Simulation summary

Formula & Symmetry & Theory & Calculated band gap [eV] \\
\hline
BaTl$_2$Cl$_4$ & #139 & r2SCAN+rVV10 & 3.69 \\
ordered Zn$_{0.75}$Hg$_{0.25}$Te & #160 & DFT-PBEsol & 0.34 \\
RhSr$_2$H$_5$ & #31 & r2SCAN+rVV10 & 0.79 \\
Na3PO4 & Pnma & DFT-r2SCAN & 4.72 \\